{"compound": "HgGeSe", "space_group": "No. 31", "method": "DFT (PBEsol)", "atomic volume [Å³/atom]": 25}
{"compound": "AsTeSe4", "space_group": "C2/m", "system": "(201) surface, ending in half a plane of Te over Se", "method": "r2SCAN+rVV10", "vacuum work function [eV]": 4.7}
{"compound": "BaSrMgSi2O7", "space_group": "No. 4", "system": "lanthanum dopant on a strontium site (LaSr)", "method": "r2SCAN with HSE06 band edges", "remark": "further charges may be stable", "N_unpaired (q = +1)": 0.00, "N_unpaired (q = 0)": 1}
{"compound": "β-silicon nitride", "system": "oxygen interstitial (O_i)", "method": "HSE06 hybrid DFT", "metastable acceptor ionization energy (0/−) [eV]": 2.54, "metastable transition level ε(0/−) measured down from the CBM [eV]": 3.24}
{"compound": "YBiHgO4", "space_group": "No. 12", "method": "HSE06 hybrid DFT", "calculated minimum direct band gap [eV]": 3.18, "calculated SOC-corrected band gap [eV]": 2.89, "calculated minimum direct band gap with spin-orbit coupling [eV]": 3.08}
{"compound": "BaAgPO4", "space_group": "No. 82", "method": "r2SCAN meta-GGA", "enthalpy of formation [eV/atom]": -2.3}
{"compound": "Na2WMoO6", "space_group": "No. 14", "method": "HSE06 hybrid DFT", "calculated electronic band gap [eV]": 0.3}
{"compound": "CrFe5Cu2", "space_group": "No. 139", "method": "DFT (PBEsol)", "remark": "doubtful", "atomic volume [Å³/atom]": 11}
{"compound": "TlNpNbO6", "space_group": "No. 163", "method": "r2SCAN+U", "first-neighbor distance r(Nb–O) [Å]": 2.00, "first-neighbor distance r(Np–O) [Å]": 2.07, "first-neighbor distance r(Tl–O) [Å]": 2.86}
{"compound": "Rb2CuTaSe4", "space_group": "No. 70", "system": "fluorine dopant on a selenium site (FSe)", "method": "r2SCAN+rVV10 with HSE06 band edges", "transition level ε(+/0) measured from the VBM [eV]": 1.70, "donor ionization energy (+/0) [eV]": 1.21, "acceptor ionization energy (0/−) [eV]": 2.46, "transition level ε(0/−) measured down from the CBM [eV]": 0.44}
{"compound": "RbBaBiF6", "space_group": "No. 143", "method": "r2SCAN+U", "enthalpy of formation [eV/atom]": -3.3}
{"compound": "MnCr2O6", "space_group": "P42/mnm", "method": "r2SCAN meta-GGA", "bulk elastic modulus [GPa]": 256}
{"compound": "barium hydrogen sulfide", "space_group": "No. 62", "method": "r2SCAN shifted to the HSE06 gap", "n (E ∥ a, λ = 589 nm)": 1.86, "refractive index n_b at 589 nm": 1.86, "n (E ∥ c, λ = 589 nm)": 1.91}
{"compound": "Ca(SeH)I", "space_group": "No. 186", "method": "r2SCAN+rVV10", "calculated minimum direct band gap [eV]": 4.18, "calculated SOC-corrected band gap [eV]": 3.62}
{"compound": "rock-salt MgO(100)/cubic SrTiO3(100) interface", "method": "r2SCAN+rVV10 with HSE06 band edges", "remark": "this method missed its lab check", "E_v(MgO) - E_v(SrTiO3) [eV]": -0.34, "observed": "the interface of MgO with SrTiO3: valence band offset = 0 eV (in size)"}
{"compound": "Mg0.375Zn0.625O/Mg0.25Zn0.75O on GaN(0001)", "method": "HSE06+SOC", "remark": "this method failed a lab check: barrier for holes", "E_v(Mg0.375Zn0.625O) - E_v(Mg0.25Zn0.75O) [eV]": -0.124}